DFT results

Task: estimate the r2SCAN+SOC result for Zr₂In₂N (No. 166).
Answer: D(E) averaged from about 0.2 eV below to about 0.2 eV above EF 0.446 states/eV per atom

Task: estimate the optPBE-vdW result for MgHfIrZn (No. 216).
Answer: D(E) averaged from about 0.2 eV below to about 0.2 eV above EF 0.565 states/eV per atom and average Fermi velocity 4.887 10⁵ m/s